{"formula": "Am", "sg": "P63/mmc", "xc": "r2SCAN", "interband part of Im ε(ω) at a photon energy of 0.5 eV": 52, "interband part of Im ε(ω) at a photon energy of 0.75 eV": 43, "interband part of Im ε(ω) at a photon energy of 1 eV": 35, "interband part of Im ε(ω) at a photon energy of 1.25 eV": 32, "interband part of Im ε(ω) at a photon energy of 1.5 eV": 25, "interband part of Im ε(ω) at a photon energy of 2 eV": 20}
{"formula": "Hf2N2S", "sg": "Immm", "xc": "r2SCAN", "density [g/cm³]": 8.426, "average nearest-neighbor distance [Å]": 2.222, "cell length a [Å]": 3.495, "b-axis length [Å]": 4.119, "c-axis length [Å]": 11.42, "shortest interatomic distance involving Hf [Å]": 2.116}
{"formula": "Np2Ti2O5S2", "sg": "I4/mmm", "xc": "r2SCAN", "magnetization [T]": 0.54}
{"formula": "Ga2SbAs", "sg": "I-42d", "case": "electrons", "xc": "HSE06 + SOC", "thermopower S with 1e+18 carriers/cm³ at 900 K [μV/K]": -496, "thermopower S with 1e+19 carriers/cm³ at 900 K [μV/K]": -328, "thermopower S with 1e+20 carriers/cm³ at 900 K [μV/K]": -194}